Computed values

DFT-PBEsol run on Heusler Pd2HfGa finished: lattice constant a = 6.338 Å